With HSE06, we obtain for RbMgCrCl6 in P312 a unit cell volume of 258.3 Å³ and a number of formula units Z of 1. With PBEsol, we obtain for yttrium scandium indium nitride (Y3Sc2InN6) in Cm, no. 8 a volume of the unit cell of 311.6 Å³ and a number of formula units Z of 2.